Simulation summary

Compound, Symmetry, Functional, Result
CaAgAl6, P4/mmm, r2SCAN, unit cell volume (8 atoms) 159.0 Å³; volume per atom 19.88 Å³
Ni9Cu3Ge10Si2, Pm, PBEsol, unit cell volume 319.0 Å³; number of atoms in the cell 24; volume per atom 13.29 Å³
α-titanium, -, r2SCAN, volume of the conventional unit cell 34.60 Å³; number of atoms in the cell 2
Mg2SSe, R-3m, PET-OMAD-S+D3(BJ) (machine-learned potential), volume of the conventional unit cell (hexagonal axes) 216.6 Å³; number of formula units Z 3
NaTaWS4, Pmma, r2SCAN, cell volume (Z = 2) 271.6 Å³; volume per atom 19.40 Å³
Cu2SnSe2S, Cc, r2SCAN, cell volume V 531.1 Å³; number of formula units Z 4
GeSc2Te4, R-3m, r²SCAN+rVV10, "cell volume (hexagonal axes, Z = 3) 654.6 Å³"
K2BaUF8, I-4m2, r²SCAN+U, unit cell volume (24 atoms) 424.8 Å³; volume per atom 17.70 Å³